DFT results

When In5La2Pd3 (Cmc21) is calculated with r2SCAN, the occupation n_5d per La atom is 2.2, the occupied La 5d band center relative to the Fermi level is -2.37 eV, the occupation n_4f per La atom is 0.2, the occupied La 4f band center relative to the Fermi level is -1.65 eV, the occupation n_4d per Pd atom is 9.3 and the occupied Pd 4d band center relative to the Fermi level is -3.19 eV.

We ran r2SCAN on CaZnOS (Cmc21) (at 300 K) and found that its cubic-to-harmonic force ratio in percent at classical thermal displacements is 21, its percent 4-phonon contribution to τ⁻¹ of heat-carrying phonons is 6 and its coherence contribution to lattice thermal conductivity in percent is 2.

When SrAlP (Pnma) is calculated with r2SCAN, the elastic constant C11 is 105 GPa, the elastic constant C12 is 22.4 GPa, the elastic constant C13 is 35.4 GPa, the elastic constant C22 is 105 GPa, the elastic constant C23 is 36.3 GPa and the elastic constant C33 is 105 GPa.

When F6InNi (R-3) (AFM stacking of FM (10-11) layers) is calculated with r2SCAN, the DOS within ~0.4 eV of E_F is 0.326 states/eV per atom and the largest local magnetic moment (spin contribution) is 0.958 Bohr magnetons.

When Mn2RhSe4 (C2/m) (uud spin arrangement) is calculated with r²SCAN+SOC (remark: doubtful), the energy difference ΔE with respect to the FM-initialised solution is -45.47 meV per Mn atom.

When TcAlSi (P4/nmm) (temperature: 300, grain: 20, mass of: Tc, mass: 55.0) is calculated with Boltzmann equation in r²SCAN, with Tc's mass set to 55, the average lattice thermal conductivity at room temperature for a grain size of 20 nm (BTE, r2SCAN, atomic mass of one element modified) is 14.10 W m⁻¹ K⁻¹.

When TlCuCoCl4 (I-4) is calculated with r²SCAN+U+rVV10, the Co-site μ_spin magnitude (incl. SOC) is 2.57 Bohr magnetons and the total m_s (with SOC) is 3.00 μB per formula unit.

We ran r2SCAN on CaLu2O4 (Pnma) and found that its formation enthalpy is -3.63 eV atom⁻¹.

We ran r²SCAN+rVV10 on C10H8BrN3O2 (P-1) and found that its energy above the convex hull is 411 meV atom⁻¹, its cohesive energy is 4.91 eV atom⁻¹ and its volumetric mass density is 1.90 g/cc.

When Rb2Cu3ZnF12 (R-3m) is calculated with HSE06, the computed band gap is 0.00 eV.

When Ca3O8Sc4 (P4332) is calculated with r2SCAN, the smallest principal plasma frequency ħω_p is 2.82 eV, the intermediate-to-maximum principal plasma frequency ratio is 1, the solar absorptance of a flat surface is 55 %, the visible light transmittance of a film 10 nm thick is 96 %, the −ε′/ε″ (633 nm) is 0.05 and the reflectivity R(λ = 633 nm) is 20 %.

When Al3AsBP3 (P3m1) is calculated with WC, the m_e* is 0.20 m₀.